Computed values

At the DFT (r2SCAN) level, hexagonal YScGa [P6̄2m, #189] (remark: metallic, and in good metals electrons carry most of the heat) shows a bulk modulus divided by modulus of rigidity of 1.58, a longitudinal wave velocity of 5.18 km/s, a transverse sound velocity of 3.03 km/s, a Debye velocity of 3.36 km/s, a Debye temperature of 347 K and a minimum phonon thermal conductivity of 0.75 W/mK. According to DFT (r2SCAN), ordered inverse spinel magnesium indate [P4₁22, #91] has a bulk modulus divided by modulus of rigidity of 2.67, a longitudinal wave velocity of 6.22 km/s, a transverse sound velocity of 3.11 km/s, a Debye velocity of 3.49 km/s, a Debye temperature of 447 K and a minimum phonon thermal conductivity of 1.3 W/mK. According to DFT (r2SCAN), cubic Sr₃Ir₄Ge₄ [I4̄3m, #217] (remark: metallic, and in good metals electrons carry most of the heat) has a bulk modulus divided by modulus of rigidity of 2.47, a longitudinal wave velocity of 4.42 km/s, a transverse sound velocity of 2.27 km/s, a Debye velocity of 2.54 km/s, a Debye temperature of 275 K and a minimum phonon thermal conductivity of 0.66 W/mK. According to DFT (r2SCAN), monoclinic Ti₅S₈ [C2/m, #12] has a bulk modulus divided by modulus of rigidity of 1.40, a longitudinal wave velocity of 6.41 km/s, a transverse sound velocity of 3.88 km/s, a Debye velocity of 4.29 km/s, a Debye temperature of 486 K and a minimum phonon thermal conductivity of 1.1 W/mK. According to r²SCAN+rVV10, Bi2Te [P-3m1] has a bulk modulus divided by modulus of rigidity of 1.78, a longitudinal wave velocity of 2.67 km/s, a transverse sound velocity of 1.51 km/s, a Debye velocity of 1.68 km/s, a Debye temperature of 153 K and a minimum phonon thermal conductivity of 0.30 W/mK. According to DFT (r2SCAN), Mn2RhPd [Cmmm] (remark: metallic, and in good metals electrons carry most of the heat) has a bulk modulus divided by modulus of rigidity of 2.18, a longitudinal wave velocity of 5.19 km/s, a transverse sound velocity of 2.77 km/s, a Debye velocity of 3.09 km/s, a Debye temperature of 379 K and a minimum phonon thermal conductivity of 1.0 W/mK. According to DFT (r2SCAN), tetragonal Sr₂Cu₃Ga₄Al [P4̄m2, #115] (remark: metallic, and in good metals electrons carry most of the heat) has a bulk modulus divided by modulus of rigidity of 1.86, a longitudinal wave velocity of 4.54 km/s, a transverse sound velocity of 2.54 km/s, a Debye velocity of 2.83 km/s, a Debye temperature of 314 K and a minimum phonon thermal conductivity of 0.75 W/mK. At the DFT (r2SCAN) level, Ba2IrNbO6 [Fm-3m] shows a bulk modulus divided by modulus of rigidity of 2.00, a longitudinal wave velocity of 6.16 km/s, a transverse sound velocity of 3.37 km/s, a Debye velocity of 3.76 km/s, a Debye temperature of 472 K and a minimum phonon thermal conductivity of 1.3 W/mK. According to DFT (r2SCAN), monoclinic Y₃Ru₂Ge₄ [C2/m, #12] (remark: metallic, and in good metals electrons carry most of the heat) has a bulk modulus divided by modulus of rigidity of 1.93, a longitudinal wave velocity of 5.11 km/s, a transverse sound velocity of 2.83 km/s, a Debye velocity of 3.15 km/s, a Debye temperature of 347 K and a minimum phonon thermal conductivity of 0.82 W/mK. According to DFT (r2SCAN), monoclinic Ca₂HfTiAs₄ [P2/m, #10] (remark: metallic, and in good metals electrons carry most of the heat) has a bulk modulus divided by modulus of rigidity of 1.54, a longitudinal wave velocity of 5.05 km/s, a transverse sound velocity of 2.98 km/s, a Debye velocity of 3.30 km/s, a Debye temperature of 351 K and a minimum phonon thermal conductivity of 0.78 W/mK. According to DFT (r2SCAN), tetragonal CrNiPd₂ [P4/mmm, #123] (remark: metallic, and in good metals electrons carry most of the heat) has a bulk modulus divided by modulus of rigidity of 2.30, a longitudinal wave velocity of 5.14 km/s, a transverse sound velocity of 2.69 km/s, a Debye velocity of 3.01 km/s, a Debye temperature of 375 K and a minimum phonon thermal conductivity of 1.0 W/mK. At the r²SCAN+U level, trigonal AgCoCrF₆ [P3̄1c, #163] shows a bulk modulus divided by modulus of rigidity of 3.26, a longitudinal wave velocity of 4.26 km/s, a transverse sound velocity of 1.99 km/s, a Debye velocity of 2.24 km/s, a Debye temperature of 278 K and a minimum phonon thermal conductivity of 0.80 W/mK.